DFT results

When the neutral Sr vacancy in Al3AcSrO7 (Cmm2) (Sr-rich) is calculated with r2SCAN, the E_f (unrelaxed) is 11.81 eV and the change in total magnetization is 2 μB. We ran r2SCAN on a neutral N vacancy in NbN (Fm-3m) (N-rich) and found that its E_f (unrelaxed) is 1.39 eV and its change in total magnetization is 0.0 μB. When a neutral Rh vacancy in YRh3B2 (P6/mmm) (Rh-rich) is calculated with r2SCAN, the E_f (unrelaxed) is 3.25 eV and the change in total magnetization is 0.0 μB. We ran r2SCAN on the neutral La vacancy in Sn4Mn4La3 (Immm) (La-rich chemical potentials, position 4j, (x, y, z) = (0.5, 0, 0.37)) and found that its E_f (unrelaxed) is 3.14 eV and its change in total magnetization is 0.2 μB. When the neutral O vacancy in layered perovskite Nb2Sr2O7 (Cmc21) (Wyckoff position 4a at (0, 0.3, 0.21), O-rich limit) is calculated with r2SCAN, the E_f (unrelaxed) is 6.79 eV. When a neutral Ge vacancy in W5Ge3 (I4/mcm) (site 4a at 0 0 0.25, Ge-rich) is calculated with r2SCAN, the E_f (unrelaxed) is 0.62 eV and the change in total magnetization is 0.0 μB. We ran r2SCAN on the neutral Zr vacancy in Ga4V2Zr (I4/mmm) (Zr-rich) and found that its E_f (unrelaxed) is 3.10 eV and its change in total magnetization is 0.0 μB. When the neutral O vacancy in gamma-BaP2O6 (4e site (0.29, 0.03, 0.82), under O-rich conditions) is calculated with r2SCAN, the E_f (unrelaxed) is 4.60 eV and the change in total magnetization is 0.0 μB. We ran r2SCAN on the neutral S vacancy in TiS (P-6m2) (S-rich) and found that its E_f (unrelaxed) is 4.84 eV and its change in total magnetization is 0.0 μB. When the neutral La vacancy in TiLaGe (P4/nmm) (La-rich) is calculated with r2SCAN, the E_f (unrelaxed) is 3.02 eV and the change in total magnetization is 1.8 μB. We ran r2SCAN on the neutral Sb vacancy in Sc4SbSe2 (Cmcm) (Sb-rich) (remark: Another defect let the crystal relax to a form that is 6 meV per atom lower, so the crystal may be unstable, though in a metal so small a gain may come from the sampling of k-points) and found that its E_f (unrelaxed) is 4.15 eV and its change in total magnetization is 0.0 μB. We ran r2SCAN on the neutral O vacancy in sillenite-type Bi12SiO20 (at (0.01, 0.37, 0.75), Wyckoff 24f, μ_O at the O-rich limit) and found that its E_f (unrelaxed) is 3.63 eV and its change in total magnetization is 0.0 μB.